Simulation summary

According to SCAN, ScPtNi2 [P4/mmm] (at 10 GPa) has a net magnetization of 0.18 μB per atom.

According to r²SCAN, CrRh4 [I4/m] (-3% biaxial strain in the (001) plane, other dimensions held) has a net magnetization of 0.35 μB per atom.

According to r²SCAN, W2B3 [#44] has a net magnetization of 0.00 μB per atom.

According to r²SCAN, Li4GdSbO6 [C2] has a net magnetization of 0.58 μB per atom.

According to r²SCAN, rock-salt YP [Fm-3m] has a net magnetization of 0.00 μB per atom.

According to r²SCAN, ZnAg3Y4 [#25] has a net magnetization of 0.03 μB per atom.

According to r2SCAN+rVV10, CrRbTe2 [#164] has a net magnetization of 0.00 μB per atom.

At the r2SCAN+rVV10 level, Ag3KGe4Si3S12 [#218] shows a net magnetization of 0.00 μB per atom.

At the PBEsol level, wolframite nickel tungstate (remark: not the ground state) shows a net magnetization of 0.33 μB per atom.

According to r²SCAN, CaMnOS [Cmc21] has a net magnetization of 0.00 μB per atom.

According to r2SCAN+U, Ag3Cu8AuO6 [C2/m] has a net magnetization of 0.00 μB per atom.

According to r²SCAN, GaSr2GeN [#11] has a net magnetization of 0.00 μB per atom.

According to r²SCAN, Ru2CaBa3O9 [#164] has a net magnetization of 0.00 μB per atom.

At the r²SCAN level, Cu3FeCr8Se16 [P-4m2] shows a net magnetization of 0.63 μB per atom.

At the r²SCAN level, Li3C2Br [Cm] shows a net magnetization of 0.00 μB per atom.

According to r2SCAN+rVV10, Eu2Ge2Se5 [#14] has a net magnetization of 0.00 μB per atom.

According to r2SCAN+U, PuLiF6 [#148] has a net magnetization of 0.38 μB per atom.

According to r2SCANh, BaNb6O16 [Amm2] has a net magnetization of 0.00 μB per atom.

According to r²SCAN, CsK2RhO2 [I4/mmm] has a net magnetization of 0.33 μB per atom.

At the r2SCAN+U level, PuNa2Rb3F9 [#164] shows a net magnetization of 0.27 μB per atom.

At the r2SCAN+U level, NiCd2O3 [#164] shows a net magnetization of 0.00 μB per atom.

At the r2SCAN+rVV10 level, carbon dioxide (CO2) [#122] shows a net magnetization of 0.00 μB per atom.

According to r2SCAN+rVV10, NiMo5P2 [#140] has a net magnetization of 0.00 μB per atom.

According to r²SCAN, thortveitite-type indium disilicate has a net magnetization of 0.00 μB per atom.